DFT results

Within r²SCAN, TbPd2Sn (Fm-3m) (remark: 4f levels left out) is found to have an energy above hull of 22 meV/atom, a states at Fermi level of 0.48 per eV per atom, an unenhanced Sommerfeld coefficient of 4.56 mJ/(mol K²), a density of 10.57 g/cm³ and a formation energy with spin-orbit coupling of -0.894 eV/atom.

Within r²SCAN, HfPt₉Sn₂ (P4/mmm) is found to have an energy above hull of 0.0 meV/atom, a cohesive energy of 5.99 eV/atom, a states at Fermi level of 0.27 per eV per atom, an unenhanced Sommerfeld coefficient of 7.6 mJ/(mol K²), a density of 18.5 g/cm³ and a formation energy with spin-orbit coupling of -0.616 eV/atom.